Calculated properties

VMoMnFeAl (R3m) | r2SCAN meta-GGA | volume of the unit cell (hexagonal axes) 186.4 Å³ | number of atoms in the cell 15
eta-Mn3N2 (I4/mmm) | r2SCAN+rVV10 | unit cell volume (10 atoms) 104.6 Å³
InCu7O4 (C2/m) | DFT (PBEsol) | unit cell volume 332.9 Å³ | number of atoms in the cell 24
Y4NiPt3Sb4 (P-43m) | SevenNet-l3i5 (machine-learned potential) | unit-cell volume (Z = 1) 282.9 Å³
SiGe (P-3m1) | DFT (PBEsol) | volume of the unit cell 171.5 Å³ | number of formula units Z 4
ZnCd3Te4 (P-43m) | DFT-LDA | unit cell volume 250.5 Å³ | number of formula units Z 1 | volume per atom 31.32 Å³
Na2H8AsPO10 (Pm) | DFT (PBEsol) | volume of the conventional unit cell 218.2 Å³ | number of formula units Z 1
Gd3CHSe2 (P63/mmc) | DFT (PBE) | unit cell volume 273.1 Å³ | number of atoms in the cell 14